* HgMn3STe3 in Amm2: r²SCAN (remark: not the ground state) frequency of the lowest Γ-point optical mode (negative values denote imaginary frequencies) 17.71 cm⁻¹
* RuTaO4 in C2/m, neutral O vacancy, O-rich: r²SCAN E_f 4.27 eV
* MgAl2Si2 in P-3m1: r²SCAN plasma frequency along the a axis 1.8 eV, plasma energy along the c axis 2.0 eV
* Cs2NaMoF6 in Fm-3m: r²SCAN (remark: without LO-TO splitting) highest Γ-point phonon frequency 505 cm⁻¹
* Pt9AuSn2 in P4/mmm, +1% (001) biaxial strain: PBEsol calculated band-gap energy 0.00 eV
* LiTlHgF6 in P-31c: r2SCAN shifted to the HSE06 gap static refractive index n(0) 1.64, ε∞ 2.70, index of refraction at 589 nm 1.67, Δn (long-wavelength limit) 0.032, 589 nm birefringence 0.033, Vd 32
* SrCa2Cu2Si2 in R-3m: r²SCAN (remark: metallic, and in good metals electrons carry most of the heat) K/G 1.40, speed of sound (longitudinal) 4.28 km/s, transverse elastic wave velocity vt 2.59 km/s, average sound speed v_avg 2.86 km/s, θ_Debye 299 K, glass limit of κ_lat 0.65 W/m·K
* LuAg3Br6 in C2/m: r2SCAN+rVV10 calculated minimum direct band gap 2.97 eV
* ZrGeO4 in I41/a, Nb dopant on a Zr site: HSE06 (1+/0) CTL above the VBM 3.38 eV, (1+/0) CTL below the CBM 2.40 eV
* Sr2Ca2Mg in I4/mmm: r²SCAN plasma frequency along the a axis 3.7 eV, plasma energy along the c axis 3.6 eV
* FeU3(PO4)6 in R3: r2SCAN+U E_hull 0.0 meV per atom, volumetric mass density 4.07 g/cm³
* MgAu8Zn2 in C2/m: r²SCAN Re(ε) at 633 nm -15, Im(ε) at 633 nm 9.9